First-principles data

When Ti2Zn3Si in Pmma is calculated with r2SCAN meta-GGA, the volume of the unit cell (12 atoms) is 174.1 Å³.